With r2SCAN+rVV10, we obtain for C15H13N3O2 (space group Pc) a hull distance of 326 meV atom⁻¹, an energy of cohesion of 5.04 eV per atom and a crystallographic density Dx of 1.41 g/cc.

With OFR2, we obtain for Ba2HfSe4 (space group I4/mmm) (remark: doubtful: it includes the strain energy of another functional's geometry) an E_form of -1.89 eV per atom.

Calculations on the Al4C3(0001)/ZrSiO4(100) interface with r2SCAN+rVV10 yield a work per unit area to separate the interface into two free surfaces of 1.02 J m⁻², a minimum interfacial distance of 1.88 Å and an interface dipole potential step ΔV of 0.22 eV.

Calculations on La2CuGaS5 (space group Cmc21) with DFT-HSE06 yield a calculated min. direct gap of 1.97 eV and a calculated electronic band gap Eg with SOC included of 1.90 eV.

With DFT-r2SCAN, we obtain for AgMnSe2 (space group P-3m1) a resistivity × MFP, worst axis of 39.2 ×10⁻¹⁶ Ω m² and a transport spin polarization Pt of 100 %.

Calculations on Ag3Au2Zn (space group Cmmm) with DFT-r2SCAN yield an electron occupation of the 4d subshell per silver atom of 9.9, a band center ε_4d − EF of occupied Ag states of -4.89 eV, an electron occupation of the 5d subshell per gold atom of 9.8, a band center ε_5d − EF of occupied Au states of -4.54 eV, an electron occupation of the 3d subshell per zinc atom of 10 and a band center ε_3d − EF of occupied Zn states of -7.72 eV.

With DFT-r2SCAN, we obtain for Sc2ZrFe (space group Imm2) an average atomic basin volume of scandium from Bader analysis of 13.7 Å3, an average atomic basin volume of zirconium from Bader analysis of 25.5 Å3 and an average atomic basin volume of iron from Bader analysis of 26.9 Å3.

Calculations on LiErSn (space group P63mc) with DFT-r2SCAN yield a reflectance (λ = 450 nm) of 40 %, a reflectance (λ = 550 nm) of 50 %, a reflectance (λ = 633 nm) of 55 % and a reflectance (λ = 650 nm) of 54 %.